Simulation summary

crystal; space group; theory; result
tetragonal ZnMg3O4; P4/mmm; rigid-ion Morse (force field); "volume of the conventional unit cell 75.28 Å³; number of formula units Z 1; volume per atom 9.410 Å³"
Mo11Cr5; Pm; r2SCAN; conventional cell volume (Z = 1) 236.6 Å³
orthorhombic IrTiSi2; Pmc2_1; PET-OMat-S (machine-learned potential); cell volume V (8 atoms) 114.9 Å³
hexagonal Zn3LaSi2; P6/mmm; PBEsol; volume of the conventional unit cell (Z = 1) 105.3 Å³
BaCdZn2; R3m; vdW-DF-cx; unit-cell volume (hexagonal axes, Z = 3) 310.9 Å³
LaIn(BO3)2; R-3c; r2SCAN; "unit cell volume (hexagonal axes) 727.8 Å³; number of formula units Z 6"
tetragonal Nb2Ti3ZrN6; P4/mmm; PBEsol; "unit-cell volume 121.9 Å³; number of formula units Z 1"
Sr4Y6Si6O25; P-6; r2SCAN; conventional cell volume (Z = 1) 547.4 Å³
tetragonal ZnCdTe2; I-42d; r2SCAN; "cell volume 509.9 Å³; number of atoms in the cell 16"
tetragonal PdRhNiMn5; P4/mmm; r2SCAN; "cell volume 113.3 Å³; number of formula units Z 1"
rubinite (Ti2Ca3Si3O12); -; r2SCAN+U; "unit cell volume 1802 Å³; number of atoms in the cell 160"
hexagonal titanium monoselenide; P6_3/mmc; PET-OMat-S (machine-learned potential); "unit cell volume 68.93 Å³; number of formula units Z 2"
orthorhombic RuY3; Pnma; PBEsol; volume of the unit cell (Z = 4) 410.0 Å³
EuAl4S7; Pmn21; r2SCAN; unit-cell volume (Z = 2) 557.5 Å³
hexagonal GaIn2LuO6; P-6m2; PBE; unit cell volume (10 atoms) 132.5 Å³
cubic SnGaRu2; Fm-3m; r2SCAN; "unit cell volume 239.4 Å³; number of formula units Z 4"
Fe6BSiGe; P-6; SevenNet-0 (machine-learned potential); "cell volume V 98.03 Å³; number of formula units Z 1"
tetragonal NiFe2B; I-4; PBEsol; "unit-cell volume 292.6 Å³; number of atoms in the cell 32"
CsAgO; Cmcm; r2SCAN; "volume of the conventional unit cell (12 atoms) 360.7 Å³; volume per atom 30.06 Å³"
2H-silicon carbide; -; PET-MAD-S 1.6 (machine-learned potential); unit cell volume (4 atoms) 41.49 Å³
rhombohedral Mg7PbCaSi7F48; R3; r2SCAN; "unit cell volume (hexagonal axes) 2256 Å³; number of atoms in the cell 192"
hexagonal NbPI; P-6m2; optB88-vdW; "volume of the unit cell 159.3 Å³; number of formula units Z 2; volume per atom 26.56 Å³"
rhombohedral WTe3Se8; R-3m; rev-vdW-DF2; volume of the conventional unit cell (hexagonal axes, 36 atoms) 979.8 Å³
orthorhombic InCu2Ca; Pmma; PET-OMat-S (machine-learned potential); volume of the unit cell (Z = 2) 156.4 Å³
alpha-cristobalite silica; -; rigid-ion Morse (force field); "unit cell volume 159.3 Å³; number of formula units Z 4; volume per atom 13.27 Å³"
cubic molybdenum monocarbide; Fm-3m; PBE; "unit-cell volume (Z = 4) 83.19 Å³; volume per atom 10.40 Å³"
RuIrCo6; Pmm2; MACE-MPA-0 (machine-learned potential); cell volume V (8 atoms) 95.61 Å³
monoclinic IrScO4; P2/c; r2SCAN; "unit-cell volume 136.1 Å³; number of atoms in the cell 12; volume per atom 11.34 Å³"
orthorhombic Hf2LaTlS6; Pmc2_1; r2SCAN; unit cell volume (20 atoms) 470.2 Å³
elpasolite cesium silver indium chloride; -; MACE-MPA-0 (machine-learned potential); volume of the unit cell (40 atoms) 1224 Å³
InSb2S4Cl; C2/m; PBE; "unit cell volume 832.3 Å³; number of atoms in the cell 32; volume per atom 26.01 Å³"
trigonal PtAg; P-3m1; EAM (force field); volume of the conventional unit cell (4 atoms) 63.20 Å³